{"compound": "PdCu3Ag5", "space_group": "Imm2", "method": "MACE-MPA-0 (machine-learned potential)", "average volume per atom [Å^3/atom]": 15.8}